Calculated properties

Task: estimate the PBEsol+U result for BaZnOPo (No. 186).
Answer: unit cell volume 207.5 Å³, number of formula units Z 2 and volume per atom 25.93 Å³

Q: What does MACE-MPA-0 (machine-learned potential) give for lanthanum orthoarsenate (LaAsO₄) (No. 141)?
A: The unit cell volume is 370.0 Å³ and the number of atoms in the cell is 24.

Q: What does PET-MAD-S 1.6 (machine-learned potential) give for AlIn₄As₃Sb₂ (No. 8)?
A: The unit cell volume is 592.5 Å³ and the number of formula units Z is 2.

Task: estimate the DFT (PBE) result for SrIr₂Si₂ (strontium iridium silicide) (No. 139).
Answer: unit cell volume 180.3 Å³ and number of atoms in the cell 10